Q: What does DFT-PBE give for Cu2SrO3 (Cmmm)?
A: The unit cell volume (Z = 2) is 165.4 Å³.

Q: What does DFT-r2SCAN give for CaAsP2 (P-1)?
A: The unit cell volume (Z = 2) is 170.4 Å³.

Q: What does DFT-PBEsol give for indium (In) (I41/amd) (remark: doubtful)?
A: The unit cell volume (4 atoms) is 106.5 Å³ and the volume per atom is 26.62 Å³.

Q: What does HSEsol give for Ti2CdO5 (Cmcm)?
A: The unit cell volume is 454.7 Å³ and the number of atoms in the cell is 32.

Q: What does r²SCAN+rVV10 give for VNbHfN3 (P312)?
A: The unit cell volume (12 atoms) is 128.8 Å³.

Q: What does DFT-r2SCAN give for Y6Au4AlGa (Cmmm)?
A: The unit cell volume (24 atoms) is 555.0 Å³.

Q: What does DFT-HSE06 give for Au3CaSr2Si6 (C2/m)?
A: The unit cell volume is 509.0 Å³ and the number of formula units Z is 2.

Q: What does DFT-r2SCAN give for AlTiMg6B4 (P-6m2)?
A: The unit cell volume (Z = 1) is 179.4 Å³ and the volume per atom is 14.95 Å³.

Task: estimate the DFT-r2SCAN result for IrUSi (Pnma).
Answer: unit cell volume 217.4 Å³, number of formula units Z 4 and volume per atom 18.12 Å³

Task: estimate the DFT-PBEsol result for silver (Ag).
Answer: unit cell volume (4 atoms) 66.63 Å³

Task: estimate the DFT-PBEsol result for ZnCdCs2O3 (Pc).
Answer: unit cell volume 257.8 Å³, number of formula units Z 2 and volume per atom 18.41 Å³

Q: What does DFT-r2SCAN give for SrLaTcN4 (P21/m)?
A: The unit cell volume (Z = 2) is 241.1 Å³.

Q: What does DFT-PBE give for CuAsSe2 (R3m)?
A: The unit cell volume (hexagonal axes, Z = 3) is 293.8 Å³ and the volume per atom is 24.48 Å³.

Task: estimate the DFT-r2SCAN result for MoSc2O5 (P4/m).
Answer: unit cell volume 729.6 Å³ and number of formula units Z 8

Task: estimate the DFT-PBE result for Th2Se (P63/mmc).
Answer: unit cell volume 184.6 Å³ and number of atoms in the cell 6

Task: estimate the r²SCAN+rVV10 result for Ca11KSb6 (P4/nmm).
Answer: unit cell volume 1152 Å³, number of atoms in the cell 36 and volume per atom 32.01 Å³

Q: What does MS-PBEl give for Al6Ga3ZrHf2 (Fmmm)?
A: The unit cell volume is 829.8 Å³ and the number of formula units Z is 4.

Task: estimate the DFT-r2SCAN result for hafnium oxide phosphate (Hf2O(PO4)2) (Cmce).
Answer: unit cell volume (Z = 4) 679.1 Å³

Task: estimate the DFT-r2SCAN result for VRhIn2Zn2O9 (Cmcm).
Answer: unit cell volume 684.0 Å³ and number of atoms in the cell 60

Task: estimate the DFT-r2SCAN result for Pt2ZnGa (I4/mmm).
Answer: unit cell volume (Z = 2) 115.2 Å³ and volume per atom 14.40 Å³

Task: estimate the DFT-PBEsol result for Al4FeCo (P4/mmm).
Answer: unit cell volume (Z = 1) 75.13 Å³

Q: What does r²SCANh give for NbHf2InO8 (P2)?
A: The unit cell volume is 145.2 Å³, the number of formula units Z is 1 and the volume per atom is 12.10 Å³.

Task: estimate the DFT-r2SCAN result for Sn2Au4Ag3 (P-1).
Answer: unit cell volume 169.6 Å³ and number of formula units Z 1

Task: estimate the DFT-PBEsol result for Li2NbSbO6 (R-3).
Answer: unit cell volume (hexagonal axes) 315.1 Å³ and number of formula units Z 3

Q: What does DFT-PBEsol give for AuCaSrP (Cm) (remark: doubtful: it relaxed to a cell whose proportions differ from the given one's by over 8%)?
A: The unit cell volume (16 atoms) is 448.4 Å³ and the volume per atom is 28.03 Å³.

Q: What does r²SCAN+rVV10 give for BeCsCl3 (R-3c)?
A: The unit cell volume (hexagonal axes, Z = 6) is 1165 Å³ and the volume per atom is 38.82 Å³.

Task: estimate the PET-OMat-S (machine-learned potential) result for TiMo2SnS8 (C2/m).
Answer: unit cell volume (Z = 2) 505.8 Å³

Q: What does DFT-HSE06 give for In4PAsSb2 (P-4m2)?
A: The unit cell volume (8 atoms) is 246.7 Å³.

Task: estimate the DFT-HSE06 result for GaAlAsSb (Cc).
Answer: unit cell volume (16 atoms) 414.0 Å³

Task: estimate the DFT-r2SCAN result for Ni2HfSc (Fm-3m).
Answer: unit cell volume 250.7 Å³ and number of formula units Z 4

Task: estimate the DFT-PBEsol result for LuAlO3 (P3m1).
Answer: unit cell volume 58.37 Å³, number of formula units Z 1 and volume per atom 11.67 Å³

Task: estimate the DFT-PBEsol result for ZnInScN (Cmcm).
Answer: unit cell volume 262.5 Å³ and number of formula units Z 4